Calculated properties

Crystal  Method  Remark  Calculated insulator bandgap E_g [eV]
amorphous B0.9Al0.1O1.5 on 4H-SiC  dielectric-dependent PBE0  a learned potential made the glass  10.032
amorphous B2O3/Ga2AsP gate stack  dielectric-dependent PBE0  a learned potential made the glass; this method failed its lab check  10.384
amorphous BLaO3/GaSb gate stack  dielectric-dependent PBE0  a learned potential made the glass; this method failed its lab check  6.772